Simulation summary

LiCl [P42/mnm, tetragonal]
functional: PBE0
volume of the conventional unit cell: 171.6 Å³
number of atoms in the cell: 8

W2Ru3 [R-3m, rhombohedral]
functional: GGA-PBE
unit cell volume (hexagonal axes): 222.8 Å³
number of atoms in the cell: 15